{"compound": "1T-TiSe2", "space_group": "P-3m1", "method": "r²SCAN+rVV10", "shear modulus of elasticity [GPa]": 25.2, "tensile modulus [GPa]": 61.6, "ν": 0.22, "mass per unit volume [g/cm³]": 5.17, "hydrostatic bulk modulus [GPa]": 31.2, "universal anisotropy factor AU": 2.6, "lab value": "density 5.26 g/cm³ (hexagonal)"}
{"compound": "TlCeSe2", "space_group": "R-3m", "method": "r²SCAN+rVV10", "shear modulus of elasticity [GPa]": 21.9, "tensile modulus [GPa]": 55.8, "ν": 0.28, "mass per unit volume [g/cm³]": 6.73, "hydrostatic bulk modulus [GPa]": 41.4, "universal anisotropy factor AU": 1.0}